Simulation summary

DFT (PBEsol) run on Al2MgSrSi2 in P-3m1, no. 164 finished: volume of the conventional unit cell = 120.9 Å³, number of atoms in the cell = 6, volume per atom = 20.15 Å³
DFT (r2SCAN) run on In2Pd4La in I4/mmm, no. 139 finished: volume of the conventional unit cell = 269.8 Å³, number of formula units Z = 2